DFT results

metatitanic acid (TiO(OH)2) in Amm2, #38
functional: r²SCAN+D4
total spin moment: 0.00 μB/formula unit

Br12CSc7 in R3, #146
functional: r²SCAN+rVV10
total spin moment: 0.00 μB/formula unit

FeLa2MgS6 in R-3, #148
functional: r2SCAN
remark: another spin order may be lower
total spin moment: 1.96 μB/formula unit

In2OSc4 in I4/mmm, #139
functional: HSE06
total spin moment: 0.00 μB/formula unit

Ba3GeTc2O9 in P4/mmm
functional: r2SCAN
total spin moment: 0.00 μB/formula unit

manganese sulfide (MnS) in R-3m, #166
functional: WC
total spin moment: 0.00 μB/formula unit

Te4V2Zr in C2/m, #12
functional: BEEF-vdW
total spin moment: 0.00 μB/formula unit

AuCa2N in Cmcm, #63
functional: r²SCAN+rVV10
total spin moment: 0.00 μB/formula unit

brannerite-type cobalt metavanadate
functional: r²SCAN+U+rVV10
total spin moment: 0.00 μB/formula unit

Hf23N12Ti in Pmm2, #25
functional: r2SCAN
total spin moment: 0.00 μB/formula unit

Mn3Co3S8 in R-3m
functional: PBEsol
total spin moment: 5.97 μB/formula unit

BaSc2Se4 in Cmcm, #63
functional: r²SCAN+rVV10
total spin moment: 0.00 μB/formula unit

MgPd2In in Fm-3m
functional: r2SCAN
total spin moment: 0.00 μB/formula unit

CuAlTe2 in I-42d
functional: HSE06+D3
total spin moment: 0.00 μB/formula unit

SeSr2 in P4/nmm, #129
functional: PBE
total spin moment: 0.00 μB/formula unit

CoFe3In4O12 in P6_3/mmc, #194
functional: r²SCAN+U
remark: the magnetic order is undecided
total spin moment: 0.00 μB/formula unit